Computed values

Task: estimate the r²SCAN result for Ca3Rh2Zn3 [Cmcm].
Answer: g(E_F) 0.45 per eV per atom

Task: estimate the r²SCAN+U+rVV10 result for RbTl2MnI6 [P1].
Answer: g(E_F) 0.17 per eV per atom